formula	symmetry	case	functional	remark	result
LaAs2P	Pm	holes	r²SCAN + spin-orbit coupling	The undoped crystal's own electrons and holes change the coefficient by 10 μV/K or more up to 10¹⁹ per cm³ at 300 K, up to 10²⁰ at 600 K and up to 10²¹ at 900 K, and the second set's often at heavier doping and lower temperature too. Those values, of which some even have their sign reversed, hang on the overlap, and on giving electrons and holes the same relaxation time. r2SCAN can close a real gap. HSE06 gives these bands no gap	maximum PF/τ at 300 K with a Seebeck coefficient of at least 100 μV/K in magnitude 33 ×10¹⁰ W/(m K² s)
MnAgZn4	P4/mmm	-	r2SCAN	-	lightness (L*) 83; CIELAB a* (+ red, − green) 1; CIELAB yellow-blue coordinate b* -4; CIELAB chroma C* 4
SrAg8Te6	R-3	-	r²SCAN+rVV10	-	density of states at the Fermi level 0.59 per eV per atom
Y2Sc3Cu2	C2/m	-	r2SCAN	-	ρ × λ (worst axis) 62.2 ×10⁻¹⁶ Ω m²
SrAgVO4	P21/m	Ti_V, site fraction 1/4	PBEsol	-	ΔE_sub 0.44 eV
Ba2PdF6(100) deposited on InP(110), lattice match 2	-	-	r²SCAN+rVV10	-	separation work 0.880 J m-2; shortest interfacial contact distance 2.20 Å; potential step due to the interface dipole -0.991 eV
V2RuSi	Ama2	-	PBEsol with the coupling to phonons	-	electronic heat capacity coefficient γel 7.25 mJ/(mol K²)
Al4TiO8	C2/m	(71-1) surface, terminated by AlO2 (out of Al4TiO8), with Al3TiO6 (out of Al4TiO8) and Al4TiO8 beneath, from the bulk band edges	r2SCAN	-	surface ionization potential (IP) 7.75 eV